## Tb7RhI12 in R-3
r²SCAN+rVV10 shifted to the HSE06 gap results
remark: 4f levels left out
computed onset–gap separation (E_onset − E_gap): 0.05 eV
direct absorption edge (α = 10 μm⁻¹): 0.91 eV
absorption coefficient at 589 nm from direct transitions: 8.2 per μm
theoretical maximum power conversion efficiency of a 0.5 μm thick solar cell from direct absorption: 11.7 %

## CeV2O6(IO3) in Pbcm
r²SCAN shifted to the HSE06 gap results
computed onset–gap separation (E_onset − E_gap): 0.00 eV
direct absorption edge (α = 10 μm⁻¹): 1.76 eV
absorption coefficient at 589 nm from direct transitions: 12 per μm
theoretical maximum power conversion efficiency of a 0.5 μm thick solar cell from direct absorption: 25.7 %